First-principles data

Crystal	Symmetry	System	Theory	Remark	Result
Zn3N4Se	Pmn21	-	DFT-r2SCAN	-	B0 161 GPa
glassy HfO2-doped In2O3 (19.8 mol% HfO2)	-	-	r²SCAN+rVV10	a learned potential made the glass	density ρ 7.09 g/cm³
Ag2HgSnTe2S2	C2	-	r²SCAN+rVV10	-	atomic volume 28.2 Å^3/atom
Ba2ZnBi2	Ibam	-	GW (G₀W₀@r²SCAN)	-	calculated E_gap 0.69 eV
cubic MgSe(100)/rhombohedral GeSb2Te4(0001) stack	-	-	r²SCAN+rVV10	-	work of separation 0.32 J/m2; minimum atom–atom distance between film and substrate 3.42 Å; dipole-induced potential shift at the interface 0.10 eV
MgAl2S4	Pnma	H interstitial defect	r²SCAN with HSE06 band edges	-	(+1/-1) transition level above the valence band 2.34 eV; (+1/-1) transition level below the conduction band 1.72 eV
PuCoC2	Amm2	-	DFT-r2SCAN	-	average net Bader charge per Pu atom 1.64 e; average net Bader charge per Co atom 0.23 e; average net Bader charge per C atom -0.93 e
GdMgFe2O6	P1	-	r²SCAN+U	-	magnetization 0.33 T
Na5OI2Br	Immm	-	r²SCAN+rVV10	-	calculated minimum vertical gap between the valence and conduction bands 2.78 eV; bandgap calculated with spin–orbit coupling (SOC) 2.75 eV
Sc4CSe2S	P2/m	-	DFT-r2SCAN	-	product of resistivity and electron mean free path along the least favourable axis 34.2 ×10⁻¹⁶ Ω m²
CoCl2·H2O	Pna21	-	r²SCAN+U+rVV10	-	electron density-of-states effective mass 21 m_e; electron effective density of states (Nc) at 300 K 2.4e+21 per cm³; energy of the next same-spin conduction band above the lowest conduction band 0.00 eV; hole effective mass 1.5 m_e; valence-band density-of-states effective mass 4.3 m_e; effective DOS Nv (T = 300 K) 2.2e+20 per cm³
Y2SeO5	Aem2	on the lattice of Bi2SeO5	SevenNet-l3i5+D3(BJ) (machine-learned potential)	-	lowest zone-centre optic mode frequency (negative when imaginary) -85.43 cm^-1
CoNi8Sn2S2	I-4m2	-	DFT-r2SCAN	-	magnitude of the Co spin magnetic moment with spin-orbit coupling 1.66 μB
ReIrB4	Pmma	-	DFT-r2SCAN	-	E_form -0.27 eV per atom
ScRhSi2	Pnma	-	HSE06 + spin-orbit coupling	-	intrinsic carrier concentration ni at T = 300 K 6.9e+20 per cm³; intrinsic carrier concentration ni at T = 600 K 7.2e+20 per cm³; intrinsic carrier concentration ni at T = 900 K 7.9e+20 per cm³
beta-NaAlO2	-	-	DFT-r2SCAN	-	root mean square displacement (RMSD) of Na along the crystallographic a axis at 298 K 0.112 Å; rms vibrational amplitude of Na in the b direction at 298 K 0.098 Å; u_rms of Na along c at 298 K 0.116 Å; root mean square displacement (RMSD) of Al along the crystallographic a axis at 298 K 0.072 Å; rms vibrational amplitude of Al in the b direction at 298 K 0.069 Å; u_rms of Al along c at 298 K 0.072 Å